DFT results

C30H28Cu2N6O12 (P-1)
functional: r2SCAN+rVV10
net magnetic moment μ: 0.00 μB/atom

Ag2ZnSnSe3S (No. 8)
functional: r2SCAN+rVV10
net magnetic moment μ: 0.00 μB/atom

Zn4FeSe5 (No. 160)
functional: r2SCAN meta-GGA
net magnetic moment μ: 0.00 μB/atom

KPd4CdB2 (No. 121)
functional: DFT (PBEsol)
net magnetic moment μ: 0.00 μB/atom

Mo4CrMn3 (No. 123)
functional: DFT-LDA
net magnetic moment μ: 0.33 μB/atom

RbNaFeBr4 (No. 4)
functional: r2SCAN+U+rVV10
net magnetic moment μ: 0.00 μB/atom

Pb2Sn2O7 (No. 227)
functional: r2SCAN+rVV10
net magnetic moment μ: 0.00 μB/atom

WRu2Ir (No. 25)
functional: r2SCAN meta-GGA
net magnetic moment μ: 0.00 μB/atom